DFT results

[LDA] Al3Mn3SiGe2 [Aem2, no. 39] (remark: doubtful: it includes the strain energy of another functional's geometry): energy relative to the Fmm2 ordering = -1.904 meV per atom